Calculated properties

luzonite-type In3GaAs4 (space group P-43m), interstitial H by a hydrogen-like model (on r2SCAN+rVV10's band mass) (remark: a hydrogen-like estimate) → distance of the deepest charge transition level from the closer band edge 0.00 eV, donor energy level below the bottom of the conduction band 0.00 eV
Ba4SrO5 (space group I4/m) by HSE → calculated direct band gap 3.44 eV, calculated SOC-corrected band gap 3.41 eV
AlO₄VZn (space group Imma) by HISS → mean atomic volume 9.9 Å³/atom
Sc4Hf3NbN8 (space group R-3m) by r²SCAN → volume-specific absorption cross-section σ_abs/V of a small sphere in H₂O (400–700 nm) 45 μm²/μm³, volume-specific absorption cross-section σ_abs/V of a small sphere in H₂O (700–1350 nm) 3.5 μm²/μm³
interstitial Cl at the SiO₂/Si₀.₇₅Ge₀.₂₅(001) interface, 1.66×10¹⁴/cm² by r²SCAN (remark: another sort of site lies lower; a nearly equal site gives another shift; a lone dopant may differ; an idealized interface; this method failed its lab check) → E(solute at interface) − E(solute in bulk Si₀.₇₅Ge₀.₂₅) -2.16 eV
spinel MnSc₂Se₄ by r2SCAN + SOC → MAE density 0.031 MJ/m³, magnetocrystalline anisotropy energy 0.033 meV per magnetic atom
Ti3Au (space group P4/mmm), +2% biaxial strain in the (001) plane, other dimensions held by HSE → frequency of the lowest Γ-point optical mode (negative values denote imaginary frequencies) 93.86 cm-1
BaIn2O4 (space group P21/m), Sn on In's site, site 2e at 0.84 0.25 0.89, in the growth that favours it most by r2SCAN with HSE06 band edges → defect formation enthalpy with the Fermi energy at midgap -0.57 eV